{"compound": "CsTiF3", "space_group": "Pm-3m", "method": "DFT-PBEsol", "remark": "another spin order may be lower", "magnetic moment per formula unit [μB]": 2.0}
{"compound": "PdPt₄FeAs", "space_group": "P4/mmm, #123", "method": "DFT-PBEsol", "magnetic moment per formula unit [μB]": 0.00}
{"compound": "BeHgTe₂", "space_group": "Pna2₁, #33", "method": "r2SCAN+rVV10", "magnetic moment per formula unit [μB]": 0.00}
{"compound": "BaInSn", "space_group": "Imm2", "method": "DFT (r2SCAN)", "magnetic moment per formula unit [μB]": 0.00}
{"compound": "Gd₂CaO₃", "space_group": "I4/mmm, #139", "method": "DFT (r2SCAN)", "magnetic moment per formula unit [μB]": 0.00}
{"compound": "PbPtK", "space_group": "P2₁3, #198", "method": "DFT (r2SCAN)", "magnetic moment per formula unit [μB]": 0.00}
{"compound": "EuGe₂", "space_group": "I4/mmm, #139", "method": "PBEsol+U+SOC", "remark": "another spin order may be lower", "magnetic moment per formula unit [μB]": 7.04}
{"compound": "GaLiI₄", "space_group": "P2₁/c, #14", "method": "r2SCAN+rVV10", "magnetic moment per formula unit [μB]": 0.00}
{"compound": "Ti₂NpLi₃Se₆", "space_group": "C2/m, #12", "method": "DFT (r2SCAN)", "magnetic moment per formula unit [μB]": 6.0}
{"compound": "FeCuLiF₆", "space_group": "P4₂nm, #102", "method": "PBE+U", "magnetic moment per formula unit [μB]": 4.00}
{"compound": "Ni₅PtCoFe₃", "space_group": "Pm, #6", "method": "DFT (r2SCAN)", "remark": "another spin order may be lower", "magnetic moment per formula unit [μB]": 14.47}
{"compound": "TlCuMgSe2", "space_group": "I-4m2", "method": "DFT-PBEsol", "magnetic moment per formula unit [μB]": 0.00}